DFT (PBEsol) predicts that CuAlSe2 [R3m] has a conventional cell volume (hexagonal axes) of 257.1 Å³ and a number of formula units Z of 3. r2SCAN meta-GGA gives Mo2Ga [I4/mmm] a cell volume V (Z = 2) of 91.66 Å³. r2SCAN meta-GGA predicts that Mn2Ti3O8 [C2/m] (remark: not the ground state) has a cell volume of 292.3 Å³, a number of atoms in the cell of 26 and a volume per atom of 11.24 Å³. DFT-LDA gives PdIn [Pm-3m] a cell volume of 33.14 Å³ and a number of atoms in the cell of 2. r²SCAN+rVV10 predicts that CaZnAs2 [Imm2] has a conventional cell volume (Z = 4) of 331.8 Å³ and a volume per atom of 20.74 Å³. GFN1-xTB (tight binding) gives silver bromide [F-43m] a cell volume of 253.0 Å³, a number of formula units Z of 4 and a volume per atom of 31.63 Å³. PET-MAD-S 1.6 (machine-learned potential) gives ZrMoGe2Sb2 [P4mm] a volume of the unit cell of 117.3 Å³ and a number of formula units Z of 1. PET-OMAD-S (machine-learned potential) predicts that Ga4Al3P7 [R3m] has a unit-cell volume (hexagonal axes) of 850.9 Å³ and a number of formula units Z of 3.